| crystal | symmetry | method | result |
|---|---|---|---|
| Gd2AsN | P4/mmm | PET-OMat-S (machine-learned potential) | unit cell volume (Z = 1) 83.93 Å³; volume per atom 20.98 Å³ |
| yttrium silicide Y2Si | R-3m | PET-OMat-S (machine-learned potential) | cell volume (hexagonal axes, Z = 3) 268.6 Å³ |
| SnBrI | P3m1 | DFT (LDA) | cell volume 103.2 Å³; number of formula units Z 1 |
| strontium molybdate | I41/amd | DFT-HSE06 | unit cell volume (24 atoms) 405.5 Å³ |
| Ti4AlN3 | P63/mmc | PET-OMat-S (machine-learned potential) | unit-cell volume (Z = 2) 182.8 Å³; volume per atom 11.43 Å³ |
| indium germanide In3Ge2 | R-3m | rVV10 | volume of the conventional unit cell (hexagonal axes) 377.7 Å³; number of formula units Z 3 |
| calcium silver germanide CaAg2Ge2 | I4/mmm | DFT-PBEsol | conventional cell volume 198.6 Å³; number of atoms in the cell 10; volume per atom 19.86 Å³ |
| WO3 | P6322 | DFT-r2SCAN | unit cell volume (8 atoms) 95.14 Å³ |